First-principles data

We ran DFT-PBE on orthorhombic Ba2AuAlGe2 in Pmma and found that its unit cell volume is 347.0 Å³ and its number of formula units Z is 2. We ran PET-OMat-S (machine-learned potential) on monoclinic Sn3HfO8 in C2/m and found that its volume of the conventional unit cell (24 atoms) is 303.7 Å³. We ran SevenNet-0 (machine-learned potential) on rhombohedral FeNiHf2O6 in R3 and found that its conventional cell volume (hexagonal axes) is 355.8 Å³ and its number of atoms in the cell is 30. We ran RPBE on trigonal CaMg2As2 in P-3m1 and found that its cell volume V is 124.1 Å³, its number of atoms in the cell is 5 and its volume per atom is 24.82 Å³. We ran hybrid DFT (HSE06) on MnVO4 in Imma and found that its volume of the conventional unit cell (Z = 4) is 256.3 Å³. We ran MACE-MPA-0 (machine-learned potential) on CaGe4O4 in I41/amd and found that its cell volume V (36 atoms) is 840.9 Å³ and its volume per atom is 23.36 Å³. When trigonal CaGeF6 in P-31c is calculated with DFT (r2SCAN), the unit cell volume is 221.3 Å³ and the number of atoms in the cell is 16. When UWC2 in Pnma is calculated with MACE-MPA-0 (machine-learned potential), the cell volume V is 202.9 Å³, the number of formula units Z is 4 and the volume per atom is 12.68 Å³.